r2SCAN+rVV10 predicts that strontium sulfate (SrSO4) (P2_1/c) has a lowest optical phonon frequency of 79 cm⁻¹, a frequency of the highest optical mode at the Γ point (LO–TO splitting included) of 1247 cm⁻¹, a total width of the hyperbolic bands of 313 cm⁻¹ and a frequency of the softest polar mode of 112 cm⁻¹.